Simulation summary

Task: estimate the DFT (r2SCAN) result for B4 magnesium selenide.
Answer: Fröhlich polaron binding energy Ep (hole) 71 meV and electron Fröhlich polaron binding energy 30 meV

Task: estimate the DFT (r2SCAN) result for scheelite-type LiBiF4.
Answer: Fröhlich polaron binding energy Ep (hole) 542 meV and electron Fröhlich polaron binding energy 334 meV